When half-Heusler TiCoAs (F-43m, No. 216) is calculated with r2SCAN, the calculated direct gap E_g,dir is 2.230 eV.
Experiment gives unstrained GaAs (sphalerite, F-43m) a band gap of 1.42 eV (298 K). We ran HSE06 on zinc-blende gallium(III) arsenide (F-43m, No. 216) (-1% biaxial strain in the (001) plane) and found that its calculated direct gap E_g,dir is 1.462 eV.